DFT results

crystal; space group; case; theory; median mean free path of heat carriers [nm]; median group velocity of heat-carrying phonons [km/s]; median heat-carrier lifetime [ps]
orthorhombic Mg2VN3; Cmc21; evaluated at temperature T = 600 K; r2SCAN meta-GGA; 30; 4.5; 6.0
tetragonal ordered Sr0.8Ca0.2O; I4/m; evaluated at temperature T = 300 K; r2SCAN meta-GGA; 77; 3.4; 21
BaMnSbF; P4/nmm; at 300 K; r²SCAN+rVV10; 31; 2.0; 14
monoclinic Ba6Te3Se2S; C2/m; evaluated at temperature T = 300 K; r²SCAN+rVV10; 33; 1.6; 19
triclinic LuWO4Cl; P-1; evaluated at temperature T = 300 K; r2SCAN meta-GGA; 24; 2.1; 9.4
hexagonal Ca2NI; P63/mmc; evaluated at temperature T = 300 K; r2SCAN meta-GGA; 18; 2.6; 7.8
rhombohedral CaIn2P2; R-3m; evaluated at temperature T = 300 K; r²SCAN+rVV10; 87; 2.5; 31
triclinic As2Se3; P-1; evaluated at temperature T = 300 K; r²SCAN+rVV10; 11; 1.3; 8.0